{"formula": "Co₃InPbSn", "sg": "P6/mmm", "xc": "r2SCAN", "magnetic moment [μB per formula unit]": 0.00}
{"formula": "Zn₃Mn₂Ta₄O₁₆", "sg": "P1", "xc": "r2SCAN+U", "magnetic moment [μB per formula unit]": 0.00}
{"formula": "Mn₃GaN", "sg": "P4/mmm", "xc": "PBEsol", "remark": "not the ground state", "net magnetic moment [μB/formula unit]": 0.00}
{"formula": "rock-salt CrN", "sg": "Fm-3m", "xc": "r2SCAN-L", "remark": "in its own antiferromagnetic order", "total magnetic moment [μB per formula unit]": 0.00}
{"formula": "TiRh₂Sn₂", "sg": "Pmmn", "xc": "r2SCAN", "remark": "the magnetic order is undecided", "total magnetic moment per formula unit [μB]": 0.31}
{"formula": "Pt₂FeCo", "sg": "Imm2", "xc": "r2SCAN", "total spin moment per formula unit [μB]": 5.97}
{"formula": "MnFe", "sg": "Pm3̄m", "xc": "PBEsol", "remark": "other calculations of this phase find no net moment", "net magnetic moment [μB per formula unit]": 3.12}
{"formula": "Sr₇Cu₁₆FeO₂₄", "sg": "Cm", "xc": "r2SCAN+U", "remark": "the magnetic order is undecided", "magnetic moment [μB/formula unit]": 4.00}
{"formula": "Cu₃InI₆", "sg": "P3̄1m", "xc": "r2SCAN+rVV10", "total magnetic moment per formula unit [μB]": 0.00}
{"formula": "Ba₂YbSbO₆", "sg": "Fm3̄m", "xc": "r2SCAN", "magnetic moment [μB/formula unit]": 1.0}
{"formula": "Hg₆Nb₆O₁₉Se₂", "sg": "I4₁/amd", "xc": "r2SCAN", "magnetic moment [μB per formula unit]": 0.00}
{"formula": "Mg3ZnO4", "sg": "Pm-3m", "xc": "r2SCAN", "net magnetic moment [μB per formula unit]": 0.00}
{"formula": "CuF₂", "sg": "P4₂/mnm", "xc": "vdW-DF-cx", "remark": "doubtful: the run may have ended in a false, metastable or unconverged electronic or spin state", "magnetic moment [μB per formula unit]": 0.00}
{"formula": "Sr2SnO4", "sg": "Pbam", "xc": "r2SCAN+rVV10", "total spin moment [μB/formula unit]": 0.00}
{"formula": "Sr3Co2O6", "sg": "Immm", "xc": "r2SCAN", "magnetic moment [μB per formula unit]": 0.00}
{"formula": "V₃OF₁₁", "sg": "P1̄", "xc": "r2SCAN+U+rVV10", "magnetic moment [μB per formula unit]": 0.00}
{"formula": "KLi2Bi", "sg": "R-3m", "xc": "r2SCAN", "total magnetic moment per formula unit [μB]": 0.00}
{"formula": "Cr₂Se₃", "sg": "R3̄c", "xc": "PBEsol", "total spin moment [μB per formula unit]": 6.0}
{"formula": "RbAgYCl₆", "sg": "C2", "xc": "r2SCAN+rVV10", "magnetic moment [μB per formula unit]": 0.00}
{"formula": "Na2VI3F", "sg": "Immm", "xc": "PBEsol", "remark": "another spin order may be lower", "magnetic moment [μB/formula unit]": 3.00}
{"formula": "Ba₃Ti₂VO₈", "sg": "P3̄m1", "xc": "r2SCAN+U", "total magnetization [μB per formula unit]": 0.00}
{"formula": "Y9ScB14O3", "sg": "P3m1", "xc": "r2SCAN", "magnetic moment [μB/formula unit]": 0.00}
{"formula": "Sn₂Ge", "sg": "P3̄", "xc": "r2SCAN", "magnetic moment per formula unit [μB]": 0.00}
{"formula": "RbMoBr₃Cl₃", "sg": "Cm", "xc": "r2SCAN+U+rVV10", "remark": "the magnetic order is undecided", "magnetic moment [μB per formula unit]": 1.00}
{"formula": "TiO", "sg": "Fm-3m", "xc": "r2SCAN", "net magnetic moment [μB/formula unit]": 0.00}
{"formula": "NaGdCl₄", "sg": "P1̄", "xc": "r2SCAN+rVV10", "remark": "the magnetic order is undecided", "total magnetic moment [μB per formula unit]": 0.00}
{"formula": "CoPtCu₅", "sg": "Cm", "xc": "PBEsol", "remark": "another spin order may be lower", "magnetic moment [μB/formula unit]": 1.67}
{"formula": "Tl2PbTcBr8", "sg": "P2/m", "xc": "r2SCAN+rVV10", "total spin moment per formula unit [μB]": 0.00}
{"formula": "Cs7Au4F", "sg": "C2/m", "xc": "r2SCAN", "net moment [μB/formula unit]": 0.83}
{"formula": "RbLuCdF₆", "sg": "Imma", "xc": "r2SCAN", "total magnetic moment per formula unit [μB]": 0.00}
{"formula": "CoNiCu₆", "sg": "Cmmm", "xc": "LDA", "remark": "another spin order may be lower", "magnetic moment per formula unit [μB]": 1.46}
{"formula": "half-Heusler YPtBi", "xc": "r2SCAN", "total magnetization [μB per formula unit]": 0.00}